Computed values

* Al1 Ni1 Zr1 in P-62m: r2SCAN real dielectric function ε1(633 nm) 0.07, absorptive part ε2 of the complex permittivity for 633 nm light 29
* Ag2 Bi4 Sr3 in C2/m: r2SCAN+rVV10 imaginary dielectric function ε2 (interband only) at 0.5 eV 42, imaginary dielectric function ε2 (interband only) at 0.75 eV 36, imaginary dielectric function ε2 (interband only) at 1 eV 27, imaginary dielectric function ε2 (interband only) at 1.25 eV 19, imaginary dielectric function ε2 (interband only) at 1.5 eV 12, imaginary dielectric function ε2 (interband only) at 2 eV 11